According to DFT (r2SCAN), Zn4CdMg2O7 (No. 160) (ε_[0001] = -3%, uniaxial) has a lattice constant a of 3.291 Å, a lattice constant c of 54.98 Å, a density of 5.163 g/cm³, a mean distance to the nearest neighbour of 1.967 Å, a shortest distance from O to its first shell of neighbours of 1.936 Å and a longest distance from O to its first shell of neighbours of 2.196 Å.
According to r²SCAN and PBEsol+U, MnMg5Se6 (No. 12) has a highest polar longitudinal frequency of 320 cm-1.
At the DFT (r2SCAN) level, VAgCaO4 (No. 62) (T = 300 K) shows a median speed (heat carriers) of 2.0 km/s.
According to DFT (r2SCAN), Sr2H4F13P (No. 91) has a bulk over shear modulus of 2.14, a longitudinal sound speed of 4.32 km/s, a transverse sound speed of 2.32 km/s, a mean sound speed of 2.59 km/s, a Debye temperature of 335 K and a minimum lattice thermal conductivity of 0.94 W/(m K).
At the hybrid DFT (HSE06) level, Ta0.42Si0.31Al0.27O2.075 glass (remark: a learned potential made the glass) shows a computed gap with tail states of 5.068 eV.
At the MACE-MPA-0 (machine-learned potential) level, CdPb3Se4 (No. 139) shows a volume of 28.6 Å³ per atom.
At the hybrid DFT (HSE06) level, Zn3Cd2MgTe6 (No. 8) (-0.75% (010) biaxial strain) shows a computed smallest direct gap of 1.872 eV.
At the DFT-PBEsol level, Cu2ZnCdGa2S6 (P1) shows a hole mass (harmonic mean over directions) of 0.318 m_e.
At the DFT (r2SCAN) level, AlGaInSb3 (No. 25) shows a lowest optical phonon at the zone centre (negative if imaginary) of 38.02 cm⁻¹, a mean lattice thermal conductivity at 300 K of 15.43 W/(m K) and a mean lattice thermal conductivity at 300 K with a single isotope of each element of 15.56 W/(m K).
At the DFT (r2SCAN) level, HfCaSiO5 (No. 15) shows a mean electron effective mass of 0.92 electron masses.
At the DFT (r2SCAN) level, SnAg2YS4 (No. 119) shows an absorption of a small sphere in water (400 to 700 nm) of 6.0 μm²/μm³ and an absorption of a small sphere in water (700 to 1350 nm) of 13 μm²/μm³.
At the r²SCAN+rVV10 level, C40H34N4 (No. 2) shows an electron density of states mass of 5.4 m_e, an effective density of conduction states at 300 K of 3.1e+20 per cm³, a distance to the next conduction band of 0.14 eV, a hole mass of 2.2 m_e, a hole density of states mass of 3.4 m_e and an effective density of valence states at 300 K of 1.5e+20 per cm³.